Computed values

We ran r²SCAN+rVV10 on Rb2InP2S7 in C2/m and found that its energy above hull is 0.0 meV/atom, its cohesive energy is 3.60 eV/atom and its density is 2.96 g/cm³.
When K₂InUBr₆ in C2/m is calculated with r²SCAN+U, the energy above hull is 60 meV/atom and the density is 3.80 g/cm³.
When LaGaI₄ in C2/m is calculated with r²SCAN+rVV10, the energy above hull is 93 meV/atom, the cohesive energy is 3.39 eV/atom, the density is 4.64 g/cm³ and the formation energy with spin-orbit coupling is -1.198 eV/atom.
We ran r²SCAN+rVV10 on CsNBr in P3̄m1 and found that its energy above hull is 61 meV/atom, its cohesive energy is 3.68 eV/atom and its density is 3.21 g/cm³.
We ran r²SCAN on AcGeBO₅ in P3₁21 and found that its energy above hull is 0.0 meV/atom, its cohesive energy is 6.27 eV/atom, its density is 6.32 g/cm³ and its formation energy with spin-orbit coupling is -2.796 eV/atom.
We ran r²SCAN+U on CaMg2NpO6 in R3 and found that its energy above hull is 63 meV/atom and its density is 5.65 g/cm³.
When GaZrF₅ in P2₁/c is calculated with r²SCAN, the energy above hull is 90 meV/atom, the cohesive energy is 5.20 eV/atom and the density is 4.25 g/cm³.
When Au(SeO3)Br in P-1 is calculated with r²SCAN+rVV10, the energy above hull is 0.0 meV/atom, the cohesive energy is 3.25 eV/atom, the density is 6.12 g/cm³ and the formation energy with spin-orbit coupling is -0.501 eV/atom.